| Compound | Space group | Functional | Remark | Result |
|---|---|---|---|---|
| GdMgZn2 | Fm-3m, No. 225 | r2SCAN meta-GGA | - | net magnetic moment 0.00 μB/formula unit |
| CaRbSb | P4/nmm, No. 129 | r²SCANh | - | total magnetic moment 0.00 μB per formula unit |
| CO2 | Ima2 | optB86b-vdW | - | net moment 0.00 μB/formula unit |
| Mn8N | Fm-3m, No. 225 | r2SCAN meta-GGA | another spin order may be lower | magnetic moment per formula unit 28.76 μB |
| YZnGaO4 | R3m | HSE06 hybrid DFT | - | net magnetic moment 0.00 μB per formula unit |
| IrSc4Zn3 | P4/mmm, No. 123 | r2SCAN meta-GGA | - | total spin moment 0.05 μB/formula unit |
| Cl3NaO2Sb2 | C2/m, No. 12 | r²SCAN+rVV10 | - | total magnetic moment per formula unit 0.00 μB |
| Ba2NiRuO6 | P63/mmc | r²SCAN+U | - | magnetic moment 0.00 μB/formula unit |
| CInTi2 MAX phase | - | r2SCAN meta-GGA | - | total magnetic moment per formula unit 0.00 μB |
| Au3Lu3Sb4 | P6_3mc, No. 186 | r2SCAN meta-GGA | - | net moment 0.00 μB/formula unit |
| CuPt2Rh | R-3m, No. 166 | r2SCAN meta-GGA | - | net magnetic moment 0.00 μB/formula unit |
| InSb2Se3 | P-3m1, No. 164 | HSE06 hybrid DFT | - | net magnetic moment 0.00 μB per formula unit |
| EuFe6Ge4Si2 | Cmcm, No. 63 | PBE+U | another spin order may be lower | magnetic moment per formula unit 2.05 μB |
| CaLaNiO4 | I4mm, No. 107 | r2SCAN meta-GGA | the magnetic order is undecided | total magnetization per formula unit 0.00 Bohr magnetons |
| GeS2 | I4_1/acd, No. 142 | HSE06 hybrid DFT | - | total magnetization per formula unit 0.00 Bohr magnetons |
| Bi2Ge3O9 | P63/m | r2SCAN meta-GGA | - | total spin moment 0.00 μB/formula unit |
| BCo2 | I4/mcm, No. 140 | optB88-vdW | - | net magnetic moment 1.82 μB/formula unit |
| Ba3Dy4O9 | R32 | r²SCAN0 | 4f moments left out | magnetic moment per formula unit 0.00 μB |
| LuN2Ti | R-3m, No. 166 | r2SCAN meta-GGA | - | magnetic moment 0.00 μB/formula unit |
| Cu5NiRh4 | P3m1, No. 156 | DFT-LDA | another spin order may be lower | magnetic moment 0.92 μB/formula unit |
| IrRh2Sn3Zr3 | P-62c, No. 190 | r2SCAN meta-GGA | - | total magnetic moment 0.00 μB/formula unit |
| cubic LaFeO3 | Pm-3m | DFT-LDA | another spin order may be lower | net magnetic moment 2.8 μB/formula unit |
| Hg2RuTlTm4 | P4/mmm, No. 123 | DFT (PBEsol) | 4f moments left out | magnetic moment 0.00 μB/formula unit |
| Cl2CoCu3H6O6 | C2/m, No. 12 | r²SCAN+U | - | net moment 0.00 μB/formula unit |
| AgCuGaS4Zn | I-4, No. 82 | r²SCAN+rVV10 | - | total magnetic moment 0.00 μB per formula unit |
| F6NaNiTl | P-31c, No. 163 | r²SCAN+U | - | total magnetic moment 2.00 μB per formula unit |
| Be2Ge5N8 | P21/m | DFT (PBEsol) | - | total magnetization per formula unit 0.00 Bohr magnetons |
| ZnBe2Te3 | Imm2 | r2SCAN meta-GGA | - | total magnetic moment 0.00 μB per formula unit |
| ClIZn | P3_1, No. 144 | r²SCAN+rVV10 | - | magnetic moment 0.00 μB per formula unit |
| CeCuS2SeSr | Cmcm, No. 63 | r2SCAN meta-GGA | - | total spin moment per formula unit 0.00 μB |
| Fe3Mn2Rh3 | P-4m2, No. 115 | r2SCAN meta-GGA | - | magnetic moment 19.17 μB/formula unit |
| Mo2N5Y | Cmce, No. 64 | r2SCAN meta-GGA | - | total magnetic moment 0.00 μB/formula unit |